Simulation summary

When ZnGeAsP [R3m, rhombohedral] is calculated with r²SCAN, the distance to the convex hull is 48 meV per atom, the cohesion energy is 3.11 eV/atom, the total DOS at the Fermi energy is 0.03 per eV per atom, the bare electronic specific heat coefficient γ is 0.32 mJ/(mol K²) and the mass per unit volume is 4.73 g/cc.

Experimentally, ThHg3 (Ni3Sn type, P63/mmc) has a density of 14.39 g/cm³ (calculated from X-ray lattice parameters). When ThHg<sub>3</sub> [P6<sub>3</sub>/mmc, hexagonal] is calculated with r²SCAN, the distance to the convex hull is 0.0 meV per atom, the cohesion energy is 2.14 eV/atom, the total DOS at the Fermi energy is 0.52 per eV per atom, the bare electronic specific heat coefficient γ is 4.88 mJ/(mol K²), the mass per unit volume is 13.92 g/cc and the formation energy E<sub>f</sub> calculated with spin–orbit coupling (SOC) is -0.370 eV/atom.

We ran r²SCAN on Ir5ZnIn2B2 [P4/mbm] and found that its distance to the convex hull is 58 meV per atom, its cohesion energy is 5.66 eV/atom, its total DOS at the Fermi energy is 0.13 per eV per atom, its bare electronic specific heat coefficient γ is 3.1 mJ/(mol K²), its mass per unit volume is 15.71 g/cc and its formation energy E<sub>f</sub> calculated with spin–orbit coupling (SOC) is -0.209 eV/atom.

We ran r²SCAN on Hf<sub>5</sub>Si<sub>3</sub>N [P6<sub>3</sub>/mcm, hexagonal] and found that its distance to the convex hull is 0.0 meV per atom, its cohesion energy is 6.72 eV/atom, its total DOS at the Fermi energy is 0.30 per eV per atom, its bare electronic specific heat coefficient γ is 6.39 mJ/(mol K²), its mass per unit volume is 11.3 g/cc and its formation energy E<sub>f</sub> calculated with spin–orbit coupling (SOC) is -1.102 eV/atom.